Calculated properties

r²SCAN+rVV10 run on Ta3WSeS7 (R3m) finished: magnetisation = 0.096 T, spin polarisation at Fermi level = -50 %
r²SCAN with HSE06 band edges run on MgTeO4 (P2/c), Mg_i defect, in equilibrium with the competing phases the host would decompose into (remark: further charges may be stable) finished: formation energy with Fermi level at valence band top (charge +2) = -1.40 eV, formation energy with Fermi level at valence band top (charge +1) = 1.41 eV, formation energy with Fermi level at valence band top (charge 0) = 4.21 eV
DFT-r2SCAN run on Ba3Cu2Ga9 (Immm) finished: plasma frequency = 3.26 eV, rms Fermi velocity = 5.12 ×10⁵ m/s, resistivity times mean free path = 26.5 ×10⁻¹⁶ Ω m², lowest plasma frequency = 2.87 eV, highest plasma frequency = 3.91 eV, resistivity times mean free path along best axis = 19.6 ×10⁻¹⁶ Ω m²
DFT-r2SCAN run on Ag4Cu2Ca3 (C2/m) finished: unscreened plasma energy of free electrons = 5.01 eV, least unscreened plasma energy over polarisations = 3.83 eV, lowest plasmon = 8.44 eV, plasmonic quality −ε1/ε2 at 633 nm = 0.73, sunlight absorbed by an opaque piece = 31 %, daylight through a 10 nm film = 34 %